[the study of adsorption in HSE06 (starting from r2SCAN's structures)] MgCN2 (space group R-3m), (11-20) surface, slab: large: adsorption energy of H by HSE06 = 1.53 eV